Within r²SCAN, CaO3 (space group Aea2) is found to have a unit cell volume of 192.8 Å³ and a number of formula units Z of 4.
Ir<sub>7</sub>Ge<sub>2</sub>Si<sub>2</sub> (space group P3m1) was studied in PBEsol, where its unit cell volume equals 164.7 Å³, its number of formula units Z equals 1 and its volume per atom equals 14.97 Å³.
Within PBEsol, Ni<sub>2</sub>ZrSi<sub>2</sub> (space group I4/mmm) is found to have a unit cell volume of 134.2 Å³ and a number of atoms in the cell of 10.
Mn<sub>5</sub>N<sub>3</sub> (space group I4/mmm) was studied in r²SCAN, where its unit cell volume (16 atoms) equals 173.3 Å³.
Within PBEsol, Al<sub>6</sub>O (space group R-3m) is found to have a unit cell volume (hexagonal axes, Z = 6) of 900.3 Å³.
Within rVV10, NbTa<sub>2</sub>N<sub>3</sub> (space group P-6) is found to have a unit cell volume of 70.75 Å³ and a number of atoms in the cell of 6.
RuHfSb (space group F-43m) was studied in PET-OMat-S (machine-learned potential), where its unit cell volume equals 251.4 Å³, its number of formula units Z equals 4 and its volume per atom equals 20.95 Å³.
Al<sub>3</sub>Pd<sub>7</sub> (space group C2/m) was studied in r²SCAN, where its unit cell volume (Z = 2) equals 288.5 Å³.